Computed values

Task: estimate the r2SCAN result for NiK2Te2 (C2/m).
Answer: unit cell volume 313.1 Å³ and number of atoms in the cell 10

Task: estimate the MACE-MPA-0+D3(BJ) (machine-learned potential) result for ordered InTe0.5Se0.5 (R3m).
Answer: unit cell volume (hexagonal axes) 391.4 Å³ and number of atoms in the cell 12

Task: estimate the r2SCAN+rVV10 result for rock-salt MgSe (Fm-3m).
Answer: unit cell volume (Z = 4) 161.8 Å³

Q: What does SevenNet-0 (machine-learned potential) give for Al2Sc4YN7 (Cm)?
A: The unit cell volume (Z = 2) is 314.9 Å³.

Q: What does r2SCAN+D3(BJ) give for Al2SeSCl2 (Pm)?
A: The unit cell volume (Z = 1) is 146.3 Å³.

Q: What does PBEsol give for ordered Sc2Hf0.5Ti0.5Ir3 (C2/m)?
A: The unit cell volume (24 atoms) is 387.1 Å³.

Q: What does r2SCAN give for Pt6NbTi (P4/mmm)?
A: The unit cell volume (Z = 1) is 123.1 Å³ and the volume per atom is 15.39 Å³.

Task: estimate the r2SCAN result for CaIrZn (C2/m).
Answer: unit cell volume 246.7 Å³ and number of atoms in the cell 12